YScO<sub>3</sub>(110) grown on MoN(11-20)
functional: r2SCAN+rVV10
remark: this method missed its lab check
clamped-ion relative permittivity of the film in the thickness direction: 4.36